Task: estimate the CHGNet 0.3.0 (machine-learned potential) result for Na2Rh (space group Fm-3m).
Answer: cell volume 317.2 Å³ and number of atoms in the cell 12

Task: estimate the PBE result for Tl3RuF6 (space group Fm-3m).
Answer: unit cell volume 794.5 Å³, number of formula units Z 4 and volume per atom 19.86 Å³

Task: estimate the LDA result for LaInS2 (space group R-3m).
Answer: unit cell volume (hexagonal axes) 320.5 Å³, number of atoms in the cell 12 and volume per atom 26.71 Å³

Q: What does r2SCAN give for CdNi2Al (space group P4/mmm)?
A: The unit-cell volume (Z = 1) is 52.81 Å³.

Q: What does PBEsol give for ordered CdSe0.75Te0.25 (space group R3m)?
A: The volume of the conventional unit cell (hexagonal axes) is 713.0 Å³, the number of atoms in the cell is 24 and the volume per atom is 29.71 Å³.

Task: estimate the MACE-MPA-0 (machine-learned potential) result for SrPt2GaAl (space group I-4m2).
Answer: cell volume V 203.7 Å³ and number of formula units Z 2

Q: What does PBE give for SrZrSe3 (space group Pnma)?
A: The conventional cell volume (20 atoms) is 528.2 Å³ and the volume per atom is 26.41 Å³.

Q: What does SevenNet-l3i5 (machine-learned potential) give for LiSi2As3 (space group Imm2)?
A: The unit cell volume (Z = 2) is 265.4 Å³ and the volume per atom is 22.12 Å³.

Task: estimate the HSE06 result for BeZnGe2Sb4 (space group I-42m).
Answer: unit-cell volume (Z = 2) 428.8 Å³ and volume per atom 26.80 Å³

Q: What does SCAN give for SnS (space group Pnma) (remark: doubtful: it relaxed to a cell whose proportions differ from the given one's by over 8%)?
A: The volume of the unit cell is 201.1 Å³ and the number of formula units Z is 4.

Task: estimate the PBE result for W5Te8 (space group P-3m1).
Answer: cell volume (Z = 1) 315.4 Å³

Task: estimate the EAM (force field) result for Au5Cu3 (space group I4mm).
Answer: unit cell volume (Z = 2) 235.0 Å³

Q: What does PBEsol give for Sr5CaGa4As8 (space group C2)?
A: The unit cell volume (36 atoms) is 929.8 Å³.

Q: What does MACE-MPA-0 (machine-learned potential) give for Al5B2P5As2 (space group Imm2)?
A: The cell volume (Z = 2) is 526.1 Å³.

Q: What does vdW-DF-cx give for In2O (space group Pn-3m)?
A: The volume of the conventional unit cell (6 atoms) is 134.9 Å³.

Task: estimate the r2SCAN result for PbPdF8 (space group P-1).
Answer: volume of the unit cell (10 atoms) 134.5 Å³